Simulation summary

Task: estimate the r²SCAN result for La3Ni7Al2 in R-3m.
Answer: elastic shear modulus 39.9 GPa, elastic modulus (E) 107 GPa, negative ratio of transverse to axial strain 0.34, crystal density 7.63 g cm⁻³, bulk modulus 108 GPa and A^U 0.38

Q: What does r2SCAN+U+rVV10 give for TlMnCl3 in Pnma?
A: The electron density-of-states effective mass is 1.6 m_0, the 300 K effective density of conduction-band states N_C is 5.2e+19 cm^-3, the separation between the lowest conduction band and the next one of the same spin is 0.00 eV, the m_h is 5.2 m_0, the m_h* (DOS) is 4.6 m_0 and the effective density of states in the valence band at 300 K is 2.4e+20 cm^-3.